Formula, Symmetry, Case, experiment, Theory, Result
Cu2Pd3Hf2, C2/m, -, -, r2SCAN, size of the Cu NMR quadrupolar coupling C_Q 8.55 MHz; highest zero-field quadrupole resonance frequency of the Cu nuclei 4.56 MHz
GeTe, P3m1, "2D sheet, 3 layers", -, vdW-DF-C09, energy of cleavage 0.52 J/m^2
γ-nitrogen (N), -, at 4 GPa, "N2 (solid) at ambient pressure: refractive index 1.22 (at 488 nm, 60 K)", HSE06+BSE, binding energy of the first direct exciton 4.385 eV; spectral position of the lowest-energy bright exciton 7.474 eV; BSE refractive index at 589 nm 1.531
HfSSe on Mo0.5W0.5Se2, -, -, -, r2SCAN+rVV10, areal binding energy 15.66 meV/Å²; d_interlayer 3.526 Å; potential step due to the interface dipole 0.057 eV
V2TiEuO8, C2, -, -, r2SCAN, magnetic polarization J 0.48 T; Fermi-level spin polarization 87 %
PdCuF4, Pc, -, -, r2SCAN, "ratio of bulk modulus to shear modulus 3.47; longitudinal acoustic velocity 4.61 km s⁻¹; transverse wave speed c_T 2.10 km s⁻¹; Debye velocity 2.37 km s⁻¹; Debye temperature (Θ_D) 303 K; κ_L,min 0.91 W m-1 K-1"
hexagonal perovskite NiBaO3, -, "(20-21) slab, terminated by half a plane of Ni, with O beneath, from the bulk band edges", -, r2SCAN+U, surface ionization potential 5.70 eV
TiZnIn2, P4/mmm, on the lattice of ScZnIn2, -, PBEsol+DMFT, long-time d-shell moment in the paramagnet (maximum over sites) 0.217 Bohr magnetons; largest unscreened (instantaneous) d-shell local moment 1.729 Bohr magnetons; quasiparticle mass enhancement 1.236